Computed values

According to r2SCAN meta-GGA, the Ca-Ag-Zn compound CaAg4Zn (No. 51) has a reflectivity at 450 nm of 75 %, a reflectivity at 550 nm of 81 %, a reflectivity at 633 nm of 83 % and a reflectivity at 650 nm of 83 %.